Simulation summary

W2Re [Fmmm] by DFT (r2SCAN) → volume of the conventional unit cell (Z = 4) 186.9 Å³